Computed values

Compound, Space group, Theory, Result
Mg5TiIr6 intermetallic, Immm, r2SCAN, Ti 3d contribution to N(EF) in states per eV per Ti atom 0.30; Ir 5d contribution to N(EF) in states per eV per Ir atom 0.34
copper gold germanide Cu2Au8Ge, Immm, r2SCAN, Cu 3d contribution to N(EF) in states per eV per Cu atom 0.12; Au 5d contribution to N(EF) in states per eV per Au atom 0.11; Ge 4s contribution to N(EF) in states per eV per Ge atom 0.067; Ge 4p contribution to N(EF) in states per eV per Ge atom 0.66
La4Rh2Ag intermetallic, Cc, r2SCAN, La 5d contribution to N(EF) in states per eV per La atom 0.98; La 4f contribution to N(EF) in states per eV per La atom 0.095; Rh 4d contribution to N(EF) in states per eV per Rh atom 0.25; Ag 4d contribution to N(EF) in states per eV per Ag atom 0.044
lithium calcium silicide LiCaSi2, Pnma, r2SCAN, Ca 3d contribution to N(EF) in states per eV per Ca atom 0.42; Si 3p contribution to N(EF) in states per eV per Si atom 0.40
Cs2PdAt6, Fm-3m, r2SCAN+rVV10, Pd 4d contribution to N(EF) in states per eV per Pd atom 0.15; At 6p contribution to N(EF) in states per eV per At atom 0.47
Fe5Zn2Al, I4/mmm, r2SCAN, Fe 3d contribution to N(EF) in states per eV per Fe atom 0.50; Zn 3d contribution to N(EF) in states per eV per Zn atom 0.009; Al 3p contribution to N(EF) in states per eV per Al atom 0.20
niobium manganese iron germanide NbMnFeGe, F-43m, r2SCAN, Nb 4d contribution to N(EF) in states per eV per Nb atom 0.26; Mn 3d contribution to N(EF) in states per eV per Mn atom 0.55; Fe 3d contribution to N(EF) in states per eV per Fe atom 0.50; Ge 4s contribution to N(EF) in states per eV per Ge atom 0.011; Ge 4p contribution to N(EF) in states per eV per Ge atom 0.088
Cu3Zn4Ga intermetallic, Pmma, r2SCAN, Cu 3d contribution to N(EF) in states per eV per Cu atom 0.069; Zn 3d contribution to N(EF) in states per eV per Zn atom 0.007; Ga 4s contribution to N(EF) in states per eV per Ga atom 0.050; Ga 4p contribution to N(EF) in states per eV per Ga atom 0.33
HfTiNi2Ge4, P4mm, r2SCAN, Hf 5d contribution to N(EF) in states per eV per Hf atom 0.75; Ti 3d contribution to N(EF) in states per eV per Ti atom 1.29; Ni 3d contribution to N(EF) in states per eV per Ni atom 0.66; Ge 4s contribution to N(EF) in states per eV per Ge atom 0.026; Ge 4p contribution to N(EF) in states per eV per Ge atom 0.25
ZrCu4Zn5 intermetallic, P4/mmm, r2SCAN, Zr 4d contribution to N(EF) in states per eV per Zr atom 1.33; Cu 3d contribution to N(EF) in states per eV per Cu atom 0.077; Zn 3d contribution to N(EF) in states per eV per Zn atom 0.010
PtAu intermetallic, R-3m, r2SCAN, Pt 5d contribution to N(EF) in states per eV per Pt atom 1.31; Au 5d contribution to N(EF) in states per eV per Au atom 0.15
MgNiRhAl intermetallic, F-43m, r2SCAN, Ni 3d contribution to N(EF) in states per eV per Ni atom 0.64; Rh 4d contribution to N(EF) in states per eV per Rh atom 0.47; Al 3p contribution to N(EF) in states per eV per Al atom 0.38
potassium lithium gold arsenide KLi2Au2As2, R-3m, r2SCAN, Au 5d contribution to N(EF) in states per eV per Au atom 0.090; As 4s contribution to N(EF) in states per eV per As atom 0.020; As 4p contribution to N(EF) in states per eV per As atom 0.30
SrLa5Al3, P63/mcm, r2SCAN, Sr 4d contribution to N(EF) in states per eV per Sr atom 0.21; La 5d contribution to N(EF) in states per eV per La atom 1.21; La 4f contribution to N(EF) in states per eV per La atom 0.12; Al 3p contribution to N(EF) in states per eV per Al atom 0.36
BaCu4As3, P4/mmm, r2SCAN, Ba 5d contribution to N(EF) in states per eV per Ba atom 0.24; Cu 3d contribution to N(EF) in states per eV per Cu atom 0.22; As 4s contribution to N(EF) in states per eV per As atom 0.014; As 4p contribution to N(EF) in states per eV per As atom 0.62
Sr2Au4In2Al intermetallic, I4/mmm, r2SCAN, Sr 4d contribution to N(EF) in states per eV per Sr atom 0.38; Au 5d contribution to N(EF) in states per eV per Au atom 0.057; In 5s contribution to N(EF) in states per eV per In atom 0.072; In 5p contribution to N(EF) in states per eV per In atom 0.51; Al 3p contribution to N(EF) in states per eV per Al atom 0.31